DFT results

Hf2ZrInC (P4/mmm)
functional: DFT-r2SCAN
ratio of absorption cross-section to particle volume for a small sphere suspended in water at wavelengths of 400 to 700 nm: 7.2 μm²/μm³
ratio of absorption cross-section to particle volume for a small sphere suspended in water at wavelengths of 700 to 1350 nm: 5.2 μm²/μm³

Sc-Pd-Al compound Sc$_2$PdAl$_8$ (P4/mmm)
functional: DFT-r2SCAN
plasma energy ħω_p: 4.9 eV
rms Fermi velocity: 0.74 ×10⁶ m/s
ω$_{log}$: 26 meV
Allen–Dynes root-mean-square phonon frequency ω$_2$: 29 meV
λ⟨(ħω)²⟩: 210 meV²
energy below which phonons contribute 50% of the EPC constant λ: 28 meV

zircon-type ScPO4 (I41/amd)
functional: Meep, on r2SCAN with the gap of HSE06
wire-grid polarizer extinction ratio at 193 nm: 0.2 dB
pass-axis transmittance of the wire grid at 193 nm: 96 %

Y-Au-Ga compound YAu$_6$Ga (C2/m)
functional: DFT-r2SCAN
DOS(E$_F$): 0.28 per eV per atom

barium gallium oxide (Ba$_3$Ga$_4$O$_9$) (P-1)
functional: DFT-r2SCAN
number of electrons in occupied 5p states per Ba atom: 5.9
DOS-weighted average of E − E$_{VBM}$ over occupied Ba 5p states: -10.20 eV
number of electrons in occupied 4s states per Ga atom: 0.5
DOS-weighted average of E − E$_{VBM}$ over occupied Ga 4s states: -4.97 eV
number of electrons in occupied 4p states per Ga atom: 0.8
DOS-weighted average of E − E$_{VBM}$ over occupied Ga 4p states: -2.75 eV

MgGaF5 (C2221), (001) surface, ending in half a plane of F over F
functional: DFT-r2SCAN
energy of occupied surface states above the valence band maximum: 1.53 eV
mean in-plane tensile surface stress: -0.8 N/m

mercury tin sulfide (HgSnS) (P2$_1$/m), (010) slab, d$_{slab}$ = 6.0 Å
functional: DFT-HSE06
computed E$_g$^dir: 1.453 eV

calcium platinum palladium silicide (Ca$_2$PtPd$_3$Si$_4$) (P-4m2), neutral Pt-on-Si antisite (Pt$_{Si}$) (site 1 of 3), 40 atoms/cell
functional: DFT-HSE06
average DOS within approximately ±0.4 eV of the Fermi level: 0.378 states/eV per atom

Nb3Rh2Au (P4/mmm)
functional: DFT-r2SCAN
unscreened Drude plasma energy: 5.90 eV
lowest of the three principal unscreened plasma energies: 5.27 eV
lowest-energy plasmon: 12.20 eV
plasmonic figure of merit −ε′/ε″ at 633 nm: 0.22
percentage of solar radiation absorbed by an opaque slab: 33 %
visible light transmission (VLT) through a 10 nm film: 17 %

MgCoAs2O7 (P21/c)
functional: r2SCAN+U
electric field gradient V$_{zz}$ at Mg: -0.85 ×10²¹ V/m²
Mg quadrupolar asymmetry parameter η$_Q$: 0.60
unsigned quadrupole coupling constant (QCC) of Mg: 4.08 MHz
highest nuclear quadrupole resonance frequency of magnesium: 1.15 MHz
electric field gradient V$_{zz}$ at Co: -8.43 ×10²¹ V/m²
Co quadrupolar asymmetry parameter η$_Q$: 0.68

KC$_3$ON$_4$H (P2$_1$/c)
functional: DFT-r2SCAN
crystallographic density D$_x$: 2.08 g/cm^3
E$_{hull}$ (compound itself excluded from the hull): 39 meV per atom
crystal binding energy relative to isolated atoms: 5.27 eV/atom

rubidium palladium fluoride (Rb$_2$PdF$_6$) (Fm-3m), Sr at the Rb position (Sr$_{Rb}$), growth conditions giving the lowest defect formation energy
functional: r2SCAN with HSE06 band edges
remark: further charges may be stable; Its formation energy is below zero at every Fermi level, so either the crystal takes up this defect in bulk, or a competing phase that would limit it isn't listed
formation energy (charge +1, Fermi level at VBM): -2.35 eV
formation energy (charge 0, Fermi level at VBM): -0.12 eV